{"formula": "cubic Ti₇FeN₂", "sg": "Fm3̄m", "xc": "HSE06", "remark": "not the ground state; doubtful", "cell volume (Z = 4) [Å³]": 557.4}
{"formula": "CuGaAl", "sg": "F-43m", "xc": "SevenNet-0 (machine-learned potential)", "cell volume (Z = 4) [Å³]": 192.2}
{"formula": "half-Heusler NaCdAs", "xc": "PBEsol", "cell volume (12 atoms) [Å³]": 275.7}
{"formula": "tetragonal SrPtSn₂Si", "sg": "I4mm", "xc": "rev-vdW-DF2", "cell volume [Å³]": 243.5, "number of formula units Z": 2}
{"formula": "tetragonal Ru₄Pt₂NiAl₇", "sg": "P4mm", "xc": "PBEsol", "cell volume (14 atoms) [Å³]": 185.6}
{"formula": "monoclinic RbAgTiTe₃", "sg": "P2₁/m", "xc": "r²SCAN+rVV10", "cell volume (12 atoms) [Å³]": 362.4}
{"formula": "tetragonal NbV₃", "sg": "P4/nmm", "xc": "PBEsol", "cell volume (Z = 2) [Å³]": 113.0}
{"formula": "monoclinic Ta₅Pt₃Si₈", "sg": "Pm", "xc": "rev-vdW-DF2", "cell volume (Z = 1) [Å³]": 244.7, "volume per atom [Å³]": 15.29}
{"formula": "monoclinic K₂Cd₃SnAs₄", "sg": "Cm", "xc": "r²SCAN+rVV10", "cell volume [Å³]": 549.2, "number of formula units Z": 2, "volume per atom [Å³]": 27.46}
{"formula": "triclinic ordered Rb₀.₅K₀.₅IBr₂", "sg": "P1̄", "xc": "r²SCAN+rVV10", "cell volume (8 atoms) [Å³]": 297.4}
{"formula": "rhombohedral CuSbF₆", "sg": "R3̄", "xc": "r²SCAN+rVV10", "cell volume (hexagonal axes, 24 atoms) [Å³]": 321.8}
{"formula": "cubic Cs₂TlBiCl₆", "sg": "Fm3̄m", "xc": "PBE", "cell volume (40 atoms) [Å³]": 1552}
{"formula": "wurtzite MgS", "sg": "P6₃mc", "xc": "HSE06", "cell volume (4 atoms) [Å³]": 90.75}
{"formula": "trigonal CsLiZrF₆", "sg": "P3̄1c", "xc": "HSE06", "cell volume (18 atoms) [Å³]": 341.9}
{"formula": "CePO4", "sg": "P21/c", "xc": "PBE", "cell volume [Å³]": 310.1, "number of atoms in the cell": 24, "volume per atom [Å³]": 12.92}
{"formula": "tetragonal BaZnF₄", "sg": "I4₁/a", "xc": "r2SCAN", "cell volume (24 atoms) [Å³]": 399.4}